Mg₂AgAu₄Sn (R3̄m, no. 166) by DFT (r2SCAN) => mean imaginary part of the interband dielectric function from 800 to 2500 nm 44
AgNiTe (P4/nmm, no. 129) by DFT (r2SCAN) => mean imaginary part of the interband dielectric function from 800 to 2500 nm 13
Hf2PdPt5 (Pbam) by DFT (r2SCAN) => mean imaginary part of the interband dielectric function from 800 to 2500 nm 7.4
CaNiSn (Pnma, no. 62) by DFT (r2SCAN) => mean imaginary part of the interband dielectric function from 800 to 2500 nm 29
SrLa₄Se₅ (C2/m, no. 12) by r²SCAN+rVV10 => mean imaginary part of the interband dielectric function from 800 to 2500 nm 13
Ba₂Pt₃Ga (Pmm2, no. 25) by DFT (r2SCAN) => mean imaginary part of the interband dielectric function from 800 to 2500 nm 20
Ba₂YIn₂Bi₄ (C2/m, no. 12) by r²SCAN+rVV10 => mean imaginary part of the interband dielectric function from 800 to 2500 nm 14
CuSnOS (P4/nmm, no. 129) by r²SCAN+rVV10 => mean imaginary part of the interband dielectric function from 800 to 2500 nm 4.6
ThSbSe (P4/nmm, no. 129) by r²SCAN+rVV10 => mean imaginary part of the interband dielectric function from 800 to 2500 nm 11
Mn5Sb (Cmmm) by DFT (r2SCAN) => mean imaginary part of the interband dielectric function from 800 to 2500 nm 30
La2Pt4CuGe3 (P-4m2) by DFT (r2SCAN) => mean imaginary part of the interband dielectric function from 800 to 2500 nm 30
LaNi₂GeP (I4mm, no. 107) by DFT (r2SCAN) => mean imaginary part of the interband dielectric function from 800 to 2500 nm 22
La₄RhPS₂ (P2/m, no. 10) by r²SCAN+rVV10 => mean imaginary part of the interband dielectric function from 800 to 2500 nm 12
MgNb2Ir2 (P4/mbm) by DFT (r2SCAN) => mean imaginary part of the interband dielectric function from 800 to 2500 nm 37
WPt9Cu2 (P4/mmm) by DFT (r2SCAN) => mean imaginary part of the interband dielectric function from 800 to 2500 nm 67
Tm₅Ru₂ (C2/c, no. 15) by DFT (r2SCAN) => mean imaginary part of the interband dielectric function from 800 to 2500 nm 36